Computed values

Ti3IrPdIn3 in No. 174; r²SCAN+SOC; unit cell volume 143.3 Å³; number of formula units Z 1; volume per atom 17.91 Å³